DFT results

compound	space group	system	theory	remark	result
trigonal LaNb$_{7}$O$_{19}$	No. 150	-	DFT-r2SCAN	-	average electron effective mass 3.20 m₀
C15 Co$_{2}$Nb	-	-	DFT-r2SCAN	-	density of states within about 0.2 eV of the Fermi energy 1.475 states/eV per atom
cubic CuMoZr$_{2}$	No. 225	-	DFT-r2SCAN	-	bulk modulus 143 GPa
La10Si8O3	P6/mmm	-	DFT-r2SCAN	-	volume-normalised absorption cross-section of a small spherical particle in water over 400–700 nm 15 μm²/μm³; volume-normalised absorption cross-section of a small spherical particle in water over 700–1350 nm 5.0 μm²/μm³
tetragonal FePtSb$_{2}$Zr$_{2}$	No. 122	mobile holes (h⁺)	HSE06+SOC	-	peak τ-scaled power factor σS²/τ at 300 K 21 ×10¹⁰ W/(m K² s); peak τ-scaled power factor σS²/τ at 600 K 53 ×10¹⁰ W/(m K² s); peak τ-scaled power factor σS²/τ at 900 K 73 ×10¹⁰ W/(m K² s)
orthorhombic ordered Ba$_{0.5}$Sr$_{0.5}$Al$_{2}$S$_{4}$	No. 21	-	SG4	-	atomic volume 23.7 Å^3/atom
BaGeTeO6	P312	-	DFT-HSE06	-	ε$_{inf}$ 3.14; refractive index 1.77; birefringence 0.111; sub-gap reflectivity R 0.077; clamped-ion polarisability 13.1 Å³ per formula unit
tetragonal AgCu$_{2}$S$_{4}$Si	No. 121	-	DFT-HSE06	-	max abs(m) in Cu atomic spheres 0.17 μB
a-Al-Si-O-N (cation ratio Al:Si = 65:35, N/(N+O) = 0.25)	-	-	r2SCAN+rVV10	a learned potential made the glass; this method failed its lab check; its conductivities tend to be low	thermal conductivity at 600 K from Allen-Feldman theory 1.63 W/m·K
tetragonal Ge$_{2}$SnY$_{5}$	No. 140	tin-119 Mössbauer spectra	DFT-r2SCAN	-	Sn isomer shift relative to CaSnO$_{3}$ or SnO$_{2}$ 1.70 mm/s; Sn quadrupole splitting 0.08 mm/s; electric field gradient V$_{zz}$ at Sn -0.91 ×10²¹ V/m²; η of the EFG at Sn 0.00
tetragonal Al$_{2}$SbTe$_{4}$	No. 126	at 300 K	r2SCAN+rVV10	-	phonon frequency at which cumulative κ$_{lat}$ reaches 50% of the total 23 1/cm; phonon frequency at which cumulative κ$_{lat}$ reaches 90% of the total 98 1/cm
tetragonal AgFeZn$_{2}$	No. 123	-	DFT-r2SCAN	-	electric field gradient V$_{zz}$ at Fe 3.92 ×10²¹ V/m²; η of the EFG at Fe 0.00; electric field gradient V$_{zz}$ at Ag 4.12 ×10²¹ V/m²; η of the EFG at Ag 0.00; electric field gradient V$_{zz}$ at Zn -1.16 ×10²¹ V/m²; η of the EFG at Zn 0.00
monoclinic PSbSiZn	No. 9	-	DFT-r2SCAN	-	E$_{form}$ -0.17 eV per atom
monoclinic CGe$_{11}$	No. 5	neutral Ge vacancy defect (site 3 of 6), 24-atom cell	mBEEF	-	computed electronic gap between occupied and empty levels 0.000 eV
ZrTiO4	Cmmm	-	DFT-r2SCAN	-	average Bader volume of Zr 9.9 Å³; average Bader volume of Ti 7.1 Å³; average Bader volume of O 13.2 Å³
TaPdPt6	P4/mmm	-	DFT-r2SCAN	-	ρλ product along the least favorable axis 9.20 ×10⁻¹⁶ Ω m²
tetragonal CuOSeY	No. 129	substitutional Mg impurity at the Cu site, in the growth that favours it most	r2SCAN with HSE06 band edges	further charges may be stable	defect formation energy at mid-gap 1.47 eV
monoclinic NbNiO$_{4}$	No. 12	(100) facet, 11.4 Å film	HSE03	-	magnetic moment 0.17 μB per atom
LiAgCu2O2	Ibam	-	r2SCAN shifted to the HSE06 gap	-	refractive index n along [100] at λ = 589 nm 2.76; refractive index along the b axis at 589 nm 2.75; index of refraction for c-polarized light (589 nm) 3.02
AgAlSeS	Cc	electrons	HSE06+SOC	-	S at carrier concentration 1e+18 cm⁻³ and T = 600 K -380 μV K⁻¹; S at carrier concentration 1e+19 cm⁻³ and T = 600 K -192 μV K⁻¹; S at carrier concentration 1e+20 cm⁻³ and T = 600 K -61 μV K⁻¹
La8Sb5Te	I-4	neutral Sb vacancy (site 1 of 2), 28-atom cell, from the pure elements	DFT (LDA)	doubtful: it includes the strain energy of another functional's geometry	defect formation enthalpy ΔH$_{f}$ 4.05 eV
tetragonal Pt$_{4}$RuTa$_{5}$	No. 123	-	DFT-r2SCAN	-	real relative permittivity (n² − k²) at 633 nm -4.2; optical dielectric constant (imaginary part, 633 nm) 30
orthorhombic PtF$_{4}$ (platinum tetrafluoride)	No. 43	mobile electrons	r2SCAN+SOC	The electrons are so heavy that they may hop rather than move in bands, which the calculation assumes	S at carrier concentration 1e+18 cm⁻³ and T = 600 K -830 μV K⁻¹; S at carrier concentration 1e+19 cm⁻³ and T = 600 K -632 μV K⁻¹; S at carrier concentration 1e+20 cm⁻³ and T = 600 K -434 μV K⁻¹; S at carrier concentration 1e+21 cm⁻³ and T = 600 K -234 μV K⁻¹
rhombohedral PbS$_{3}$Sc	No. 148	-	DFT-r2SCAN	-	magnetic moment 0.00 μB per atom
trigonal MgNbO$_{6}$Ta	No. 163	-	r2SCAN shifted to the HSE06 gap	-	ordinary index n$_{o}$ at 589 nm (E ⊥ c) 2.24; index of refraction for c-polarized light (589 nm) 2.01
Cu$_{2}$Cd$_{0.25}$Zn$_{0.75}$GeSe$_{4}$	No. 121	randomly mixed alloy	DFT-HSE06	-	computed energy gap 0.82 eV
monoclinic SSe$_{2}$Zr$_{2}$	No. 12	-	DFT-r2SCAN	-	N_4d(E$_{F}$) of Zr in states/(eV·Zr atom) 1.02; N_4p(E$_{F}$) of Se in states/(eV·Se atom) 0.13; N_3p(E$_{F}$) of S in states/(eV·S atom) 0.091
monoclinic RbSe$_{8}$Y$_{5}$	No. 12	-	DFT-HSE06	-	computed smallest direct gap 2.59 eV; bandgap calculated with spin–orbit coupling (SOC) 2.35 eV; computed minimum direct band gap with spin-orbit coupling 2.51 eV
monoclinic F$_{6}$Sn$_{2}$Sr	No. 15	-	DFT-r2SCAN	has imaginary modes; without LO-TO splitting	highest Γ-point phonon frequency 468 1/cm
triclinic C$_{5}$H$_{9}$N$_{9}$O$_{2}$S	No. 2	-	r2SCAN+rVV10	-	energy above the convex hull 359 meV/atom; cohesive energy 4.31 eV per atom; D$_{calc}$ 1.73 g cm⁻³
ordered W$_{0.6}$Mo$_{0.4}$S$_{2}$	-	neutral S vacancy defect (site 4 of 5) in a sheet, 30-atom cell	DFT-HSE06	-	z$_{max}$ − z$_{min}$ of the atomic positions 3.254 Å; average outward relaxation of the first-neighbor shell around the defect -0.003 Å; max. displacement of host atoms 0.118 Å
monoclinic P$_{6}$Si$_{4}$Sr$_{3}$	No. 11	-	DFT-r2SCAN	-	linear pressure coefficient of E$_{g}$ -32.8 meV/GPa; computed change in band gap per unit volumetric strain 1.88 eV; computed logarithmic volume derivative of the minimum direct bandgap 1.90 eV; bulk modulus of elasticity 57.5 GPa